DFT results

[HSE06] trigonal TlGa3Al2Sb6 in P3m1: calculated bandgap energy = 0.23 eV
[r²SCAN+rVV10] orthorhombic Ba2ZnUSe5 in Cmc21: calculated bandgap energy = 0.52 eV